Calculated properties

compound  space group  case  theory  remark  computed band gap [eV]
In$_{3}$N$_{2}$ (indium nitride)  P3m1, no. 156  -  GGA-PBEsol  -  0.0
intermetallic Co$_{2}$PdPtNi$_{8}$  C2/m, no. 12  -  r2SCAN meta-GGA  -  0.0
Ca3AuN  Pnma  -  r2SCAN meta-GGA  -  0.0
MgHg3S4  R3m  -  M06-SX  -  1.1
RbCd4P2Bi  R-3m  -  r2SCAN+rVV10  -  0.0
YbBr$_{3}$ (ytterbium bromide)  R$\bar{3}$, no. 148  -  HSE06 hybrid DFT  -  2.5
Sr$_{3}$O$_{2}$(PO$_{4}$)  Cmc2$_{1}$, no. 36  -  HSE06 hybrid DFT  -  2.5
HfZr3Ni2Ge2Si2  Cm  at 5 GPa  WC  -  0.0
Sc2FeGa4Sn2  I4/mmm  +1.5% biaxial strain in the (001) plane, other dimensions held  OFR2  -  0.0
Ho$_{2}$UO$_{6}$ (holmium uranium oxide)  Immm, no. 71  -  HSE06 hybrid DFT  4f levels left out  3.0
CsLiBeCl$_{4}$ (cesium lithium beryllium chloride)  P2$_{1}$/m, no. 11  -  HSE06 hybrid DFT  -  6.8
intermetallic TaWRu$_{4}$Pt$_{2}$  C2/m, no. 12  -  DFT-LDA  -  0.0